DFT results

Compound; Space group; Functional; Result
RbCO3; R-3c; GGA-PBEsol; conventional cell volume (hexagonal axes, Z = 6) 601.0 Å³
rhombohedral AuCoO2; R-3m, rhombohedral; BLYP; "conventional cell volume (hexagonal axes) 142.6 Å³; number of atoms in the cell 12"
tetragonal Rb2CuAuCl6; I4/mmm, tetragonal; HSEsol; "conventional cell volume 530.8 Å³; number of atoms in the cell 20"
full-Heusler LiPd2Ge; -; LDA; "conventional cell volume (16 atoms) 208.3 Å³; volume per atom 13.02 Å³"